When PbSi7 (P3m1) is calculated with DFT (PBEsol) (remark: doubtful; metallic, and in good metals electrons carry most of the heat; the lattice part leaves out scattering by electrons, so may be too high), the c-axis phonon thermal conductivity κ<sub>ph</sub> at T = 300 K is 2.139 W/mK. We ran DFT (PBEsol) on MgCd<sub>2</sub>ZnO<sub>4</sub> (magnesium cadmium zinc oxide) (P3m1) (remark: doubtful) and found that its c-axis phonon thermal conductivity κ<sub>ph</sub> at T = 300 K is 4.168 W/mK.